Calculations on B1 strontium selenide (-0.8% strain applied along the [110] axis) with DFT-PBEsol (remark: doubtful) yield an electron effective mass m* of 0.37 m_e.
Calculations on Pb2CdS3 (P-3m1) with DFT (LDA) yield an electron effective mass m* of 0.26 m_e.